Calculated properties

When orthorhombic Mg2TiCl6 (Pnnm, no. 58) is calculated with r2SCAN+U+rVV10, the volume of the unit cell (18 atoms) is 390.6 Å³. When orthorhombic ordered Ga2Te0.75Se0.25 (Amm2, no. 38) is calculated with MACE-MPA-0 (machine-learned potential), the volume of the unit cell is 579.2 Å³ and the number of atoms in the cell is 24.